Calculated properties

r2SCAN gives MnPtZnGa (space group I-4m2) a CIELAB lightness L* of 79, an a* of 0.00, a CIELAB b* of -6 and a C* of 6.

r2SCAN gives NbCoZn2 (space group F-43m) a CIELAB lightness L* of 81, an a* of -2, a CIELAB b* of 2 and a C* of 3.

r2SCAN gives CaMgAuAl (space group Cmc21) a CIELAB lightness L* of 78, an a* of 0.00, a CIELAB b* of -5 and a C* of 5.

r2SCAN gives AgAl3 (space group R-3m) a CIELAB lightness L* of 91, an a* of 2, a CIELAB b* of -3 and a C* of 4.

r2SCAN predicts that TaNb4Mn5 (space group P4/mmm) has a CIELAB lightness L* of 84, an a* of -1, a CIELAB b* of 1 and a C* of 1.

r²SCAN+rVV10 predicts that TaWSe4 (space group P-6m2) has a CIELAB lightness L* of 65, an a* of 2, a CIELAB b* of -10 and a C* of 10.

r2SCAN gives Hf3TiAs2P2 (space group P3m1) a CIELAB lightness L* of 74, an a* of 1, a CIELAB b* of 3 and a C* of 3.

r2SCAN gives BaCa3Cu (space group Pm-3m) a CIELAB lightness L* of 78, an a* of 0.00, a CIELAB b* of -4 and a C* of 4.

r2SCAN predicts that CuAu5Ga4 (space group C2/m) has a CIELAB lightness L* of 88, an a* of 0.00, a CIELAB b* of 3 and a C* of 3.

r2SCAN gives Au7Bi2 (space group R-3m) a CIELAB lightness L* of 81, an a* of 3, a CIELAB b* of 3 and a C* of 4.

r2SCAN gives TiV5Sn2 (space group P-4m2) a CIELAB lightness L* of 79, an a* of -2, a CIELAB b* of 3 and a C* of 3.

r2SCAN predicts that Co2IrSi (space group F-43m) has a CIELAB lightness L* of 77, an a* of -5, a CIELAB b* of -4 and a C* of 6.

r2SCAN predicts that Zr2Rh5As (space group Pbam) has a CIELAB lightness L* of 79, an a* of -1, a CIELAB b* of 2 and a C* of 2.

r2SCAN gives NiAuZn (space group P21/m) a CIELAB lightness L* of 82, an a* of -2, a CIELAB b* of 3 and a C* of 4.

r2SCAN gives ZrAuZn11 (space group C2/m) a CIELAB lightness L* of 79, an a* of 4, a CIELAB b* of -2 and a C* of 4.

r2SCAN gives Nb6MnIn (space group Pm-3) a CIELAB lightness L* of 83, an a* of 0.00, a CIELAB b* of 3 and a C* of 3.